DFT results

HSE run on orthorhombic RbTl4Br5 (Immm) finished: calculated energy band gap = 3.16 eV
r2SCAN with HSE06 band edges run on tetragonal AgCd2GaS4 (I-42m), Si_Ga, optimal growth conditions for forming the defect finished: defect formation enthalpy with the Fermi energy at midgap = 0.14 eV
r²SCAN run on Sc6Sb3AsSe2 (C2/m) finished: absorption cross section per unit volume of a small sphere in water from 400 to 700 nm = 13 μm²/μm³, absorption cross section per unit volume of a small sphere in water from 700 to 1350 nm = 7.9 μm²/μm³
r²SCAN run on Heusler ErPd2Sn finished: DOS at the Fermi level (SOC included) = 0.44 per eV per atom
r²SCAN run on tetragonal TiNb5Ir2(100) (P-4m2), Nb2Ir termination above Nb finished: electron work function = 4.42 eV
r2SCAN+rVV10 run on monoclinic NaTlMgBr4 (P2_1/m) finished: mean atomic volume = 31.0 Å³ per atom
G0W0 with spin-orbit coupling run on TaNbO5 (C2) finished: calculated energy band gap = 4.45 eV
r²SCAN run on Sr3La (P-6m2) finished: plasma energy = 0.86 eV, rms electron group velocity at EF = 2.10 ×10⁵ m/s, interconnect figure of merit ρλ = 154 ×10⁻¹⁶ Ω m², minimum plasma frequency = 0.56 eV, ωp,max = 0.98 eV, ρλ product along the best axis = 121 ×10⁻¹⁶ Ω m²